First-principles data

With r²SCAN, we obtain for orthorhombic In9Ni4Sc11 (Cmmm) an energy above hull of 2 meV/atom, a cohesive energy of 4.11 eV/atom, a states at Fermi level of 0.47 per eV per atom, an unenhanced Sommerfeld coefficient of 26.9 mJ/(mol K²) and a density of 6.10 g/cm³.
Calculations on hexagonal B4NbY (P6/mmm) with r2SCAN, harmonic, at constant volume yield a harmonic heat capacity at 298 K by r2SCAN of 97.8 J/(mol K).
Calculations on the orthorhombic GeNi5 (100) surface (Cmmm) (thickness t = 5.3 Å) with PBEsol+DMFT yield an electronic heat capacity coefficient γ of 80.40 mJ/(mol K²).
Calculations on cubic ordered PdAl1.75In0.25 (P-43m) with PET-OMAD-S (machine-learned potential) yield a mean linear thermal expansion coefficient at 300 K of 13.11 10⁻⁶/K, a mean Grüneisen parameter at 300 K of 2.067, a heat capacity at constant pressure at 300 K of 70.65 J/(mol K) and an entropy at 298.15 K of 89.70 J/(mol K).